| crystal | space group | theory | remark | result |
|---|---|---|---|---|
| Sc7NiI12 | R-3, rhombohedral | r2SCAN+rVV10 shifted to the HSE06 gap | - | calculated onset above band gap 0.04 eV; onset of direct absorption at 10 per μm 1.36 eV; direct absorption at 589 nm 23 per μm; efficiency of an ideal solar cell 0.5 μm thick by direct absorption 29.6 % |
| BeGeAsP | I212121, orthorhombic | r2SCAN shifted to the HSE06 gap | - | calculated onset above band gap 1.28 eV; onset of direct absorption at 10 per μm 2.86 eV; direct absorption at 589 nm 0.082 per μm; efficiency of an ideal solar cell 0.5 μm thick by direct absorption 6.1 % |
| Ag3ReCl2F6 | C2/m | r2SCAN shifted to the HSE06 gap | - | calculated onset above band gap 0.08 eV; onset of direct absorption at 10 per μm 1.64 eV; direct absorption at 589 nm 21 per μm; efficiency of an ideal solar cell 0.5 μm thick by direct absorption 25.6 % |
| Sn2In2S5 | C2/m, monoclinic | r2SCAN+rVV10 shifted to the HSE06 gap | - | calculated onset above band gap 0.17 eV; onset of direct absorption at 10 per μm 2.18 eV; direct absorption at 589 nm 8.4 per μm; efficiency of an ideal solar cell 0.5 μm thick by direct absorption 22.4 % |
| Bi2YbS4 | Pnma, orthorhombic | r2SCAN shifted to the HSE06 gap | - | calculated onset above band gap 0.08 eV; onset of direct absorption at 10 per μm 1.26 eV; direct absorption at 589 nm 18 per μm; efficiency of an ideal solar cell 0.5 μm thick by direct absorption 30.6 % |
| Pu3NiTl2O12 | C2/m, monoclinic | r2SCAN shifted to the HSE06 gap | - | calculated onset above band gap 0.01 eV; onset of direct absorption at 10 per μm 2.55 eV; direct absorption at 589 nm 0.00 per μm; efficiency of an ideal solar cell 0.5 μm thick by direct absorption 18.9 % |
| PuPbRb2O6 | R-3m, rhombohedral | r2SCAN shifted to the HSE06 gap | - | calculated onset above band gap 0.18 eV; onset of direct absorption at 10 per μm 1.30 eV; direct absorption at 589 nm 5.7 per μm; efficiency of an ideal solar cell 0.5 μm thick by direct absorption 22.9 % |
| C26H20B2Cl2N4O4 | P-1 | r2SCAN+rVV10 shifted to the HSE06 gap | - | calculated onset above band gap 0.03 eV; onset of direct absorption at 10 per μm 2.91 eV; direct absorption at 589 nm 1.1 per μm; efficiency of an ideal solar cell 0.5 μm thick by direct absorption 20.6 % |
| GdSrLiTe3 | Cmcm, orthorhombic | r2SCAN+rVV10 shifted to the HSE06 gap | - | calculated onset above band gap 0.67 eV; onset of direct absorption at 10 per μm 2.66 eV; direct absorption at 589 nm 0.071 per μm; efficiency of an ideal solar cell 0.5 μm thick by direct absorption 12.1 % |
| tungsten pentachloride (WCl5) | C2/m, monoclinic | r2SCAN+U+rVV10 shifted to the HSE06 gap | - | calculated onset above band gap 0.18 eV; onset of direct absorption at 10 per μm 2.71 eV; direct absorption at 589 nm 0.86 per μm; efficiency of an ideal solar cell 0.5 μm thick by direct absorption 21.9 % |
| Zr5YO12 | P1, triclinic | r2SCAN shifted to the HSE06 gap | - | calculated onset above band gap 0.05 eV; onset of direct absorption at 10 per μm 2.33 eV; direct absorption at 589 nm 0.00 per μm; efficiency of an ideal solar cell 0.5 μm thick by direct absorption 16.9 % |
| SrPb5S6 | C2/m | r2SCAN+rVV10 shifted to the HSE06 gap | - | calculated onset above band gap 0.21 eV; onset of direct absorption at 10 per μm 2.33 eV; direct absorption at 589 nm 5.3 per μm; efficiency of an ideal solar cell 0.5 μm thick by direct absorption 25.5 % |
| VTiO4 | I41md, tetragonal | r2SCAN+U shifted to the HSE06 gap | - | calculated onset above band gap 0.16 eV; onset of direct absorption at 10 per μm 3.68 eV; direct absorption at 589 nm 0.00 per μm; efficiency of an ideal solar cell 0.5 μm thick by direct absorption 14.1 % |
| CuC5N2H5I | P-1, triclinic | r2SCAN+rVV10 shifted to the HSE06 gap | - | calculated onset above band gap 0.09 eV; onset of direct absorption at 10 per μm 2.07 eV; efficiency of an ideal solar cell 0.5 μm thick by direct absorption 27.4 % |
| Cd4TeSe3 | R3m, rhombohedral | r2SCAN+rVV10 shifted to the HSE06 gap | - | calculated onset above band gap 0.19 eV; onset of direct absorption at 10 per μm 2.95 eV; direct absorption at 589 nm 5.3 per μm; efficiency of an ideal solar cell 0.5 μm thick by direct absorption 24.3 % |
| Ca6As2PBr3 | C2/m, monoclinic | r2SCAN+rVV10 shifted to the HSE06 gap | - | calculated onset above band gap 0.22 eV; onset of direct absorption at 10 per μm 2.70 eV; direct absorption at 589 nm 0.00 per μm; efficiency of an ideal solar cell 0.5 μm thick by direct absorption 12.8 % |
| ScErO2Te | P21/m, monoclinic | r2SCAN shifted to the HSE06 gap | 4f levels left out | calculated onset above band gap 1.10 eV; onset of direct absorption at 10 per μm 3.82 eV; direct absorption at 589 nm 0.00 per μm; efficiency of an ideal solar cell 0.5 μm thick by direct absorption 2.0 % |
| BaNa2Rb2F7 | C2/m, monoclinic | r2SCAN shifted to the HSE06 gap | - | calculated onset above band gap 0.00 eV; onset of direct absorption at 10 per μm 1.51 eV; efficiency of an ideal solar cell 0.5 μm thick by direct absorption 30.2 % |
| Ta2RuO7F | Cmmm, orthorhombic | r2SCAN shifted to the HSE06 gap | - | calculated onset above band gap 0.68 eV; onset of direct absorption at 10 per μm 2.57 eV; direct absorption at 589 nm 0.68 per μm; efficiency of an ideal solar cell 0.5 μm thick by direct absorption 13.4 % |
| Sn3TeS8 | R-3m, rhombohedral | r2SCAN+rVV10 shifted to the HSE06 gap | - | calculated onset above band gap 0.92 eV; onset of direct absorption at 10 per μm 1.91 eV; direct absorption at 589 nm 16 per μm; efficiency of an ideal solar cell 0.5 μm thick by direct absorption 10.4 % |